First-principles data

## barium yttrium tantalate (Fm-3m, No. 225), electrons as charge carriers
r2SCAN + spin-orbit coupling results
highest power factor normalised by the relaxation time at 300 K: 20 ×10¹⁰ W/(m K² s)
highest power factor normalised by the relaxation time at 600 K: 56 ×10¹⁰ W/(m K² s)
highest power factor normalised by the relaxation time at 900 K: 91 ×10¹⁰ W/(m K² s)

## Ti5C4 (I4/m, No. 87)
TM results
remark: doubtful: it includes the strain energy of another functional's geometry
heat of formation: -0.91 eV per atom

## Sr2BiScO6 (Fm-3m, No. 225)
r2SCAN meta-GGA results
remark: has imaginary modes
maximum imaginary frequency in the phonon spectrum (given as negative): -173 cm⁻¹
highest phonon frequency ω_max: 781 cm⁻¹

## orthorhombic LaYO3 (001)/tetragonal GeO2 (110), coincidence cell 2
r2SCAN+rVV10 with HSE06 band edges results
valence band lineup (LaYO3 measured from GeO2): -0.135 eV
conduction band lineup (LaYO3 measured from GeO2): 2.47 eV

## Pt3CrO8 (P63mc), at 600 K
r2SCAN meta-GGA results
frequency ω at which the normalized cumulative κL reaches 50%: 69 cm⁻¹
frequency ω at which the normalized cumulative κL reaches 90%: 181 cm⁻¹

## P42/nmc HfO2(100) on Fd-3m Ge(111), fit 3
r2SCAN+rVV10 results
interfacial work of separation: 1.22 J m-2
d_min (film–substrate): 1.81 Å
interface dipole potential: -1.61 eV

## InGa3AsSb3 (P3m1, No. 156)
r2SCAN-L results
optical reflectivity at a wavelength of 589 nm: 41.94 %
index of refraction at 589 nm: 4.487
extinction coefficient κ (λ = 589 nm): 0.898
index of refraction at 193 nm: 0.794
extinction coefficient κ (λ = 193 nm): 2.245

## tetragonal ZnGeP2 (100)/tetragonal ZnSiAs2 (100), coincidence cell 3
r2SCAN+rVV10 results
remark: not checked against measurements
valence band lineup (ZnGeP2 measured from ZnSiAs2): -0.21 eV
conduction band lineup (ZnGeP2 measured from ZnSiAs2): -0.14 eV